Within r2SCAN, orthorhombic Ni5PdMn4 [Pmmm] (remark: doubtful: it relaxed to a cell whose proportions differ from the given one's by over 8%) is found to have a volume of the conventional unit cell (10 atoms) of 124.7 Å³.
Within r2SCAN, orthorhombic SnTi3O8 [Immm] is found to have a volume of the conventional unit cell of 260.2 Å³ and a number of atoms in the cell of 24.
Within r²SCAN+D3(BJ), triclinic C6H11NO5 [P1] is found to have a volume of the conventional unit cell (23 atoms) of 182.1 Å³ and a volume per atom of 7.917 Å³.
Within r2SCAN, monoclinic dilead trioxide [P21/c] is found to have a volume of the conventional unit cell of 312.6 Å³ and a number of atoms in the cell of 20.
PbTaSbO6 [F-43m] was studied in MACE-MPA-0+D3(BJ) (machine-learned potential), where its volume of the conventional unit cell (36 atoms) equals 501.6 Å³.
SrO [Pm-3m] was studied in PET-OMat-S (machine-learned potential), where its volume of the conventional unit cell (2 atoms) equals 31.01 Å³.
tetragonal MoW5 [P4/mmm] was studied in PBEsol, where its volume of the conventional unit cell equals 93.96 Å³ and its number of formula units Z equals 1.
Within PBE+D3(BJ), orthorhombic LiSbF2Br2 [Pmn21] is found to have a volume of the conventional unit cell (12 atoms) of 238.2 Å³.
triclinic Zr2InCuS6 [P-1] was studied in r²SCANh, where its volume of the conventional unit cell equals 441.0 Å³ and its number of formula units Z equals 2.
Within r²SCAN+rVV10, monoclinic HgSe3 [C2] is found to have a volume of the conventional unit cell of 211.4 Å³ and a number of formula units Z of 2.
Within r²SCAN+rVV10, tetragonal BiSc4Sb3 [I4/mmm] is found to have a volume of the conventional unit cell (Z = 2) of 408.8 Å³ and a volume per atom of 25.55 Å³.
Within PET-MAD-S 1.6 (machine-learned potential), Li3SbSe4 [I-42m] is found to have a volume of the conventional unit cell of 403.0 Å³ and a number of atoms in the cell of 16.
Within r2SCAN, tetragonal Bi2Ba4O [I4mm] is found to have a volume of the conventional unit cell (14 atoms) of 529.0 Å³.
Within PBEsol, trigonal Mg4HgCdS6 [P3m1] is found to have a volume of the conventional unit cell (Z = 1) of 280.6 Å³ and a volume per atom of 23.38 Å³.
Within PET-OMat-S (machine-learned potential), BaAuN [C2/c] is found to have a volume of the conventional unit cell (Z = 12) of 862.0 Å³ and a volume per atom of 23.95 Å³.
Within r2SCAN, Co21In2B6 [Fm-3m] is found to have a volume of the conventional unit cell of 1170 Å³, a number of formula units Z of 4 and a volume per atom of 10.09 Å³.